Calculated properties

With vdW-DF-cx, we obtain for EuCd₂P₂ (#164) a unit cell volume of 111.2 Å³ and a number of atoms in the cell of 5.
With r2SCAN+rVV10, we obtain for CuTiSbS₄ (#62) a unit cell volume of 562.8 Å³ and a number of formula units Z of 4.
With DFT-PBEsol, we obtain for Mg₂STe (#160) a unit cell volume (hexagonal axes, 24 atoms) of 661.6 Å³.
With r2SCAN+rVV10, we obtain for tetradymite-type Sb2SeTe2 (R-3m) a unit cell volume (hexagonal axes) of 466.1 Å³ and a number of formula units Z of 3.
With DFT-PBEsol, we obtain for MgMo₄Ir₅ (#123) a unit cell volume of 146.1 Å³ and a number of formula units Z of 1.
With PBE+U, we obtain for LiNi2BiO4 (C2/m) a unit cell volume (Z = 4) of 428.2 Å³.
With DFT-HSE06, we obtain for xenotime YPO₄ (#141) a unit cell volume (Z = 4) of 286.8 Å³.
Calculations on L12 TaCo3 (Pm-3m) with DFT-HSE06 yield a unit cell volume (Z = 1) of 46.13 Å³.